DFT results

HSEsol gives AgBiSn2Se4 (space group P2/m) a total magnetic moment per formula unit of 0.00 Bohr magnetons.
r2SCAN meta-GGA predicts that SrRh2 (space group Fd-3m) has a total magnetic moment per formula unit of 0.52 Bohr magnetons.
r2SCAN+rVV10 predicts that In2AlP3 (space group I-4m2) has a total magnetic moment per formula unit of 0.00 Bohr magnetons.
r2SCAN meta-GGA predicts that Pu2InSi (space group P4/mmm) (remark: not the ground state) has a total magnetic moment per formula unit of 0.00 Bohr magnetons.
r2SCAN+rVV10 predicts that Ga7AsN8 (space group Cmc2_1) has a total magnetic moment per formula unit of 0.00 Bohr magnetons.
r2SCAN meta-GGA gives Hf2Mn2Al (space group P4/mbm) a total magnetic moment per formula unit of 5.24 Bohr magnetons.
r2SCAN meta-GGA predicts that NaBa3PdO6 (space group R-3c) has a total magnetic moment per formula unit of 1.00 Bohr magnetons.
r2SCAN+U gives CdNi2TeO6 (space group R3) a total magnetic moment per formula unit of 0.00 Bohr magnetons.
r2SCAN0 predicts that B2 YRh (space group Pm-3m) has a total magnetic moment per formula unit of 0.15 Bohr magnetons.
HSE06 hybrid DFT gives Rb2ZnCuCl6 (space group P-3m1) (remark: another spin order may be lower) a total magnetic moment per formula unit of 1.0 Bohr magnetons.
r2SCAN meta-GGA predicts that PbZnO2 (space group P3_121) has a total magnetic moment per formula unit of 0.00 Bohr magnetons.
r2SCAN+rVV10 gives CsNbBr3 (space group P63/mmc) a total magnetic moment per formula unit of 0.00 Bohr magnetons.
r2SCAN+U predicts that MnZr(AsO4)2 (space group I-4m2) has a total magnetic moment per formula unit of 0.00 Bohr magnetons.
r2SCAN meta-GGA gives NiFe3S6 (space group Cm) a total magnetic moment per formula unit of 2.28 Bohr magnetons.
r2SCAN meta-GGA gives HfTi2In2C2 (space group R-3m) a total magnetic moment per formula unit of 0.00 Bohr magnetons.
r2SCAN meta-GGA predicts that RuBi2FeO6 (space group C2/m) (remark: another spin order may be lower) has a total magnetic moment per formula unit of 5.73 Bohr magnetons.
vdW-DF3-opt2 gives B2 LuIr (space group Pm-3m) a total magnetic moment per formula unit of 0.00 Bohr magnetons.
r2SCAN meta-GGA gives MnRu5Ga4 (space group P4/mmm) (remark: the magnetic order is undecided) a total magnetic moment per formula unit of 0.00 Bohr magnetons.
r2SCAN meta-GGA gives KMnScS3 (space group Cmcm) a total magnetic moment per formula unit of 0.00 Bohr magnetons.
r2SCAN meta-GGA predicts that NbWB2 (space group Amm2) has a total magnetic moment per formula unit of 0.00 Bohr magnetons.
r2SCAN meta-GGA predicts that Pt2Ag2B (space group P63/mmc) has a total magnetic moment per formula unit of 0.00 Bohr magnetons.
r2SCAN+rVV10 gives Sr2Ni3O8 (space group C2/m) a total magnetic moment per formula unit of 0.00 Bohr magnetons.
DFT (PBE) predicts that Li2NiMnO4 (space group P1) has a total magnetic moment per formula unit of 3.00 Bohr magnetons.
r2SCAN meta-GGA predicts that InS (indium(II) sulfide) (space group Fm-3m) has a total magnetic moment per formula unit of 0.00 Bohr magnetons.